Calculated properties

* VTa2O6(010) [C2/m, #12], 7.4 Å thick film: r²SCAN γ_surf 1.10 J/m^2